First-principles data

* PuY3Rb3S8 [R-3m]: HSE06 hybrid DFT computed least direct gap 2.15 eV
* Co2MgCaF8 [Cmmm]: HSE06 hybrid DFT computed least direct gap 5.14 eV
* ZnLi2Ge [F-43m], geometry: r2SCAN: DD-RSH-CAM with spin-orbit coupling computed least direct gap 1.28 eV
* MoCa6O8 [I4/mmm]: HSE06 hybrid DFT computed least direct gap 1.87 eV
* MnTiO3 [Pnma]: r2SCAN+U computed least direct gap 2.10 eV
* Ce3UN6 [R-3]: HSE06 hybrid DFT computed least direct gap 2.51 eV, computed band gap with spin-orbit coupling 2.39 eV, computed least direct gap with spin-orbit coupling 2.39 eV
* Al2CaO4-II: r2SCAN meta-GGA computed least direct gap 5.29 eV
* C5H6N6S4 [P-1]: HSE06 hybrid DFT computed least direct gap 3.53 eV, computed band gap with spin-orbit coupling 3.43 eV
* dolerophanite (Cu2O5S): HSEsol computed least direct gap 3.38 eV
* Ga2Ca3N4 [I4_1/acd]: HSE06 hybrid DFT computed least direct gap 2.78 eV
* ULiCsCl6 [P312]: HSE06 hybrid DFT computed least direct gap 3.30 eV
* WNbKO6 [Ima2]: HSE06 hybrid DFT computed least direct gap 4.67 eV
* Ta2NiSr3O9 [P-3m1]: HSE06 hybrid DFT computed least direct gap 4.93 eV, computed band gap with spin-orbit coupling 4.62 eV
* Ba3GeS5 [I4/mcm]: r2SCAN+rVV10 computed least direct gap 2.10 eV; vs experiment: Ba3GeS5 (orthorhombic, Pnma): band gap 3.0 eV (single crystal)
* CuK2AsSe4 [Fddd]: HSE06 hybrid DFT computed least direct gap 1.45 eV, computed band gap with spin-orbit coupling 1.36 eV
* Ni2Ra2RbF9 [R3m]: HSE06 hybrid DFT computed least direct gap 6.39 eV, computed band gap with spin-orbit coupling 6.34 eV